Experimental results

## LiCdVF6 (LiCaAlF6 type, P-31c, 18 atoms per cell)
Measured results
cell volume V: 217.1 Å³

## ZrPd3 (TiNi3 type, P63/mmc, 16 atoms per cell)
Measured results
cell volume V: 253.4 Å³